Computed values

* LuSbO2S (space group P2/c): DFT (PBE) unit-cell volume (20 atoms) 390.2 Å³, volume per atom 19.51 Å³